Simulation summary

[r2SCAN] rutile CrO2 [P42/mnm], (110) surface, ending in O over Cr2O2: Δz of surface O (positive away from the slab center) = 0.00 Å
[r2SCAN shifted to the HSE06 gap] TlCeCuS3 [Cmcm, orthorhombic]: refractive index along the a axis at 589 nm = 3.56, refractive index for 589 nm light polarised parallel to the b-axis = 3.00, c-axis refractive index at 589 nm = 3.76
[rigid-ion Morse (force field)] Ba2SiGeO6 [P21]: average volume per atom = 17.1 Å3/atom
[r2SCAN] Ba2WN3 [P-1, triclinic], T = 300 K: frequency at 50% cumulative lattice thermal conductivity = 44 1/cm, frequency at 90% cumulative lattice thermal conductivity = 115 1/cm